Computed values

At the DFT (PBEsol) level, beta-NaS (biaxial ε_∥ = -1.5%, (11-20) plane) shows a lattice constant a of 4.417 Å, a lattice constant c of 9.886 Å, a density of 2.162 g/cm³, a mean distance to the nearest neighbour of 2.498 Å, a shortest distance from S to its first shell of neighbours of 2.156 Å and a longest distance from S to its first shell of neighbours of 2.156 Å. Measurements on unstrained NaS (β, Li2O2 type, P63/mmc) find a = 4.494, c = 10.228 Å (X-ray diffraction) and a density of 2.05 g/cm³.